Calculated properties

According to r2SCAN with spin–orbit coupling, holes in Ba3SiO in Imma (remark: The undoped crystal's own electrons and holes change the coefficient by 10 μV/K or more up to 10¹⁸ per cm³ at 300 K, up to 10¹⁹ at 600 K and up to 10²⁰ at 900 K, and the second set's often at heavier doping and lower temperature too. Those values hang on the gap, and on giving electrons and holes the same relaxation time. r2SCAN usually makes a gap too narrow. HSE06 gives these bands a gap of 0.34 eV) has a maximum PF/τ at 300 K of 8.9 ×10¹⁰ W/(m K² s), a maximum PF/τ at 600 K of 31 ×10¹⁰ W/(m K² s) and a maximum PF/τ at 900 K of 56 ×10¹⁰ W/(m K² s).